ZrSnSe3 (C2/m) was studied in r2SCAN+rVV10, where its elastic constant C11 equals 55.0 GPa, its elastic constant C12 equals 18.1 GPa, its elastic constant C13 equals 13.3 GPa, its elastic constant C22 equals 87.1 GPa, its elastic constant C23 equals 19.8 GPa and its elastic constant C33 equals 39.3 GPa.
Within SevenNet-0 (machine-learned potential), BaAl2ZrO6 (P4/mmm) is found to have a single-crystal elastic constant C44 of 97.92 GPa, a Poisson's ratio from the Hill-averaged bulk and shear moduli of 0.295, a vL (polycrystal) of 7.519 km/s, a transverse wave speed cT in a polycrystalline solid of 4.056 km/s and an elastic-constant Debye temperature TD of 608.2 K.
Within r2SCAN+rVV10, Y8Sn3AsTe4 (R-3m) is found to have an interband part of Im ε(ω) at a photon energy of 3 eV of 9.0 and an interband part of Im ε(ω) at a photon energy of 5 eV of 9.1.
Within r2SCAN+U, Cs2InCrF6 (Fm-3m) is found to have a minimum chromium–fluorine bond distance d_min of 1.93 Å, a minimum indium–fluorine bond distance d_min of 2.63 Å and a minimum cesium–fluorine bond distance d_min of 3.24 Å.